DFT results

Br$_{4}$I$_{2}$Tl$_{2}$Zr [#12]; r2SCAN+rVV10; nearest-neighbour Zr–Br distance: 2.62 Å; nearest-neighbour Zr–I distance: 2.88 Å; nearest-neighbour Tl–Br distance: 3.41 Å
ordered HgS$_{0.5}$Te$_{0.5}$ [#31], at a pressure of 1.5 GPa; DFT-r2SCAN; average volume per atom: 29.5 Å³ per atom